DFT results

Calculations on Na<sub>2</sub>InSbI<sub>5</sub>Br (P1, #1) with DFT (PBEsol) yield a bulk modulus K of 15 GPa. Calculations on RbNdIn2I6 (R3) with hybrid DFT (HSE06) (remark: 4f levels left out) yield a computed band gap E<sub>g</sub> of 2.9 eV. With r2SCAN+U, we obtain for LaCo<sub>2</sub>F<sub>7</sub> (Pnma, #62) a mass density of 4.95 g cm⁻³ and a signed distance to the hull of all other phases (positive above) of 76 meV atom⁻¹. Calculations on RhRu<sub>2</sub>Al<sub>3</sub> (P4/mmm, #123) with vdW-DF-C09 yield a computed band gap E<sub>g</sub> of 0.0 eV. Calculations on C<sub>25</sub>H<sub>27</sub>N<sub>3</sub>O<sub>4</sub> (P1, #1) with r2SCAN+rVV10 yield a H–N nearest-neighbor distance of 1.01 Å, a C–H nearest-neighbor distance of 1.08 Å, a C–O nearest-neighbor distance of 1.23 Å, an O–N nearest-neighbor distance of 1.23 Å, a C–N nearest-neighbor distance of 1.33 Å and a d<sub>NN</sub>(C–C) of 1.38 Å. Calculations on CaPtAuIn (R3m) with DFT (r2SCAN) yield a mass density of 10.29 g cm⁻³, a mean nearest-neighbour distance of 2.792 Å, an a of 4.669 Å, a unit cell dimension c of 14.02 Å and an avg. NN distance at the Ca site (14 neighbors) of 3.324 Å. Calculations on arsenic triselenide (R-3m, #166) with r2SCAN and r2SCAN+rVV10 yield an electronic part of the relative permittivity (ε<sub>el</sub>) of 27.8, an optical index n of 5.27, an optical birefringence of 1.914, a sub-gap reflectivity R of 0.464, a high-frequency polarizability α<sub>∞</sub> of 24.8 Å³ per formula unit and a highest longitudinal-optic (LO) polar mode frequency of 237 1/cm. Measurements on As2Se3 (amorphous) find a refractive index of 2.7789 (at 10000 nm). Measurements on As2Se3 (phase not stated) find an electronic permittivity of 10.5 (along a, 300 K). Calculations on C<sub>8</sub>H<sub>11</sub>N<sub>7</sub>O<sub>5</sub> (P-1, #2) with r2SCAN+rVV10 yield an E<sub>form</sub> of -0.1 eV per atom. Calculations on the (10-11) surface of Cu2GaCrO4 (P-3m1) (ending in half a plane of O over half a plane of CuO, half a plane of Cr, half a plane of CuO, half a plane of O and Ga) with r2SCAN+U yield an E<sub>surf</sub> of 1.4 J/m². Calculations on Ti<sub>2</sub>CdN (Cmcm, #63) (constrained to the Zr<sub>2</sub>CdN lattice) with DFT (r2SCAN) yield a mean nearest-neighbour distance of 2.310 Å and an average distance from the Ti site to the atoms in its nearest-neighbour shell of 2.181 Å. With r2SCAN+rVV10, we obtain for C2/m Ni3Sn4(001) on Fm-3m TaN(100) a work of separation (WoS) of 1.97 J/m², a smallest cross-interface atomic separation of 1.99 Å and a work function difference (Ni<sub>3</sub>Sn<sub>4</sub> minus TaN) of 1.33 eV. Calculations on Zr6NiP2 (P-62m) with DFT (r2SCAN) yield a bulk modulus K of 135 GPa. Calculations on Ca<sub>4</sub>AuGa (P4/mmm, #123) with SG4 yield a cell volume per atom of 29 Å³/atom. With DFT (r2SCAN), we obtain for TiSnAs (P4/nmm, #129) a centre of gravity of the occupied As 4s states with respect to the Fermi energy of -11.50 eV, a per-atom electron population of the occupied As(4p) states of 3.8 and a centre of gravity of the occupied As 4p states with respect to the Fermi energy of -3.48 eV. Calculations on a vacancy on the O sublattice in SrMgP<sub>3</sub>O<sub>2</sub>N<sub>5</sub> (P2<sub>1</sub>/c, #14) (on the 4e position, fractional coordinates 0.28, 0.55, 0.45) with hybrid DFT (HSE06) yield a (2+/0) thermodynamic transition level above the valence band edge of 1.44 eV and a (2+/0) thermodynamic transition level below the conduction band edge of 4.18 eV. With DFT (r2SCAN), we obtain for RbO<sub>2</sub>H<sub>2</sub>F (P-42<sub>1</sub>m, #113) a square root of the per-axis mean-square displacement (MSD) of Rb at 0 K of 0.056 Å, a square root of the per-axis mean-square displacement (MSD) of O at 0 K of 0.083 Å, a square root of the per-axis mean-square displacement (MSD) of H at 0 K of 0.128 Å and a square root of the per-axis mean-square displacement (MSD) of F at 0 K of 0.080 Å. With r2SCAN+rVV10, we obtain for InSb(110) covered by VIr<sub>3</sub>(110) a smallest cross-interface atomic separation of 2.66 Å and an interface dipole of 0.432 eV. With DFT (r2SCAN), we obtain for AuCu3-type UGe<sub>3</sub> a magnitude of m<sub>s</sub>(U) with SOC of 1.54 Bohr magnetons. With DFT (r2SCAN), we obtain for a self-trapped hole in Sc(TeO3)F (Pnna) a polaron self-trapping energy of 0.59 eV, a height of the level above the top of the valence band of 1.81 eV, an energy cost of the lattice distortion of 1.22 eV and a hopping energy barrier E<sub>hop</sub> of 0.13 eV. With DFT (r2SCAN), we obtain for Y<sub>5</sub>Au<sub>4</sub>Ga (P4/mmm, #123) an intensity reflection coefficient at 450 nm of 40 %, an intensity reflection coefficient at 550 nm of 49 %, an intensity reflection coefficient at 633 nm of 53 % and an intensity reflection coefficient at 650 nm of 54 %. Calculations on Ti6CSb2 (Fm-3m) with DFT (r2SCAN) yield an E<sub>form</sub> of -0.6 eV per atom. With DFT (r2SCAN), we obtain for MgZnSi<sub>2</sub>P<sub>4</sub> (I-4, #82) a phononic thermal conductivity κ<sub>ph</sub> parallel to the crystallographic a axis at 300 K from the BTE at the r2SCAN level of 19.32 W/(m·K), a r2SCAN lattice thermal conductivity κ<sub>L</sub> in the b direction at 300 K from the phonon Boltzmann equation of 19.32 W/(m·K), a r2SCAN BTE lattice thermal conductivity along c at 300 K of 19.52 W/(m·K), a phonon mean-free-path at a normalised accumulated thermal conductivity of 0.5 at 300 K (Peierls–Boltzmann equation, r²SCAN) of 324.2 nm, an average lattice thermal conductivity κ<sub>L</sub> at 300 K without isotope scattering (Boltzmann transport equation, r2SCAN) of 20.01 W/(m·K) and a four-phonon (4ph) share of scattering among the phonons responsible for heat transport at 300 K from the Peierls–Boltzmann equation in r2SCAN of 6.0 %. With DFT (r2SCAN), we obtain for SrSbF<sub>7</sub> (P-1, #2) (evaluated at temperature T = 300 K) a phonon frequency below which 50% of the heat is carried for a grain size of 100 nm of 39 1/cm and a phonon frequency below which 90% of the heat is carried for a grain size of 100 nm of 198 1/cm. Calculations on CuPtSbS3 (P212121) with DFT (r2SCAN) yield a formation energy relative to the convex hull of 0.0 meV atom⁻¹, a crystal binding energy relative to isolated atoms of 3.93 eV per atom, a mass density of 6.68 g cm⁻³ and a formation energy E<sub>f</sub> calculated with spin–orbit coupling (SOC) of -0.417 eV per atom.